First-principles data

crystal	space group	method	net moment [μB/atom]
Re3GeAs6	R-3m, rhombohedral	r²SCAN	0.00
AuIBr2Cl2	P-1, triclinic	rev-vdW-DF2	0.00
rubidium hexafluorophosphate	P63/mmc, hexagonal	r²SCAN	0.00
TaLiN2	R-3m, rhombohedral	r²SCAN	0.00